Simulation summary

Q: What does PET-OMat-S+D3(BJ) (machine-learned potential) give for CaMgTi4O10 [Amm2]?
A: The volume of the conventional unit cell is 446.8 Å³ and the number of formula units Z is 2.